Computed values

Task: estimate the r2SCAN+rVV10 with HSE06 band edges result for P4/nmm SnO(001) on Cmc21 Ca3Ti2O7(100).
Answer: valence band offset (film relative to the substrate) 1.00 eV and conduction band offset (film relative to the substrate) -2.79 eV

Task: estimate the r2SCAN+rVV10 with HSE06 band edges result for monoclinic Al₂O₃(100) grown on rhombohedral Ba₃Nb₂O₈(01-15).
Answer: valence band offset (film relative to the substrate) 0.268 eV and conduction band offset (film relative to the substrate) 0.716 eV

Task: estimate the r2SCAN+rVV10 with dielectric-dependent hybrid r2SCAN band edges result for tetragonal CuInS₂(101) grown on tetragonal AgAlS₂(101), lattice match 2 (remark: this method missed its lab check).
Answer: valence band offset (film relative to the substrate) 1.21 eV and conduction band offset (film relative to the substrate) -1.43 eV

Q: What does r2SCAN+rVV10 with HSE06 band edges give for α-BaCu₂S₂(001) grown on trigonal SrMg₂Sb₂(0001)?
A: The valence band offset (film relative to the substrate) is -0.381 eV and the conduction band offset (film relative to the substrate) is 0.356 eV.

Q: What does r2SCAN+rVV10 with HSE06 band edges give for trigonal Mg₃Nb₆O₁₁(0001) grown on cubic RbMnF₃(111)?
A: The valence band offset (film relative to the substrate) is 3.69 eV and the conduction band offset (film relative to the substrate) is -0.62 eV.

Task: estimate the r2SCAN+rVV10 with HSE06 band edges result for tetragonal InGaP₂(100) [zincblende (110)] grown on tetragonal ZnSiAs₂(110) (remark: not checked against measurements).
Answer: valence band offset (film relative to the substrate) -0.23 eV and conduction band offset (film relative to the substrate) -0.14 eV

Task: estimate the r2SCAN+rVV10 with HSE06 band edges result for SiO₂(100) (P4₁2₁2) grown on orthorhombic Ca₂SiO₄(100).
Answer: valence band offset (film relative to the substrate) -1.26 eV and conduction band offset (film relative to the substrate) 0.363 eV

Q: What does r2SCAN+rVV10 with HSE06 band edges give for rock-salt LiF(100) grown on trigonal CaZn₂P₂(10-11), lattice match 2?
A: The valence band offset (film relative to the substrate) is -5.84 eV and the conduction band offset (film relative to the substrate) is 4.51 eV.

Task: estimate the r2SCAN+rVV10 with HSE06 band edges result for rhombohedral Y₆WO₁₂(11-20) grown on monoclinic Ga₂O₃(100).
Answer: valence band offset (film relative to the substrate) 1.58 eV and conduction band offset (film relative to the substrate) 1.83 eV

Task: estimate the r2SCAN+rVV10 with HSE06 band edges result for tetragonal InGaSb₂(112) [zincblende (110)] grown on orthorhombic Sc₂S₃(001).
Answer: valence band offset (film relative to the substrate) 1.44 eV and conduction band offset (film relative to the substrate) -0.38 eV

Q: What does r2SCAN+rVV10 with HSE06 band edges give for orthorhombic BaTiO₃(010) grown on orthorhombic LaScO₃(100)?
A: The valence band offset (film relative to the substrate) is 0.04 eV and the conduction band offset (film relative to the substrate) is -2.28 eV.

Task: estimate the r2SCAN+rVV10 with HSE06 band edges result for tetragonal Cu₂ZnGeS₄(110) grown on cubic TiNiSn(110).
Answer: valence band offset (film relative to the substrate) -0.498 eV and conduction band offset (film relative to the substrate) 0.568 eV

Task: estimate the r2SCAN+rVV10 with HSE06 band edges result for monoclinic Cu₂GeSe₃(010) grown on cubic BP(110).
Answer: valence band offset (film relative to the substrate) 0.26 eV and conduction band offset (film relative to the substrate) -1.21 eV

Q: What does r2SCAN+rVV10 with HSE06 band edges give for cubic Li₂S(110) grown on cubic La₂O₃(110)?
A: The valence band offset (film relative to the substrate) is 1.13 eV and the conduction band offset (film relative to the substrate) is 0.545 eV.

Q: What does r2SCAN+rVV10 with HSE06 band edges give for R-3c GaF3(10-14) on F-43m CuI(110)?
A: The valence band offset (film relative to the substrate) is -6.46 eV and the conduction band offset (film relative to the substrate) is -1.25 eV.

Task: estimate the r2SCAN+rVV10 result for chalcopyrite CuAlTe₂(110) grown on tetragonal CdSnAs₂(110) (remark: not checked against measurements).
Answer: valence band offset (film relative to the substrate) 0.20 eV and conduction band offset (film relative to the substrate) 1.76 eV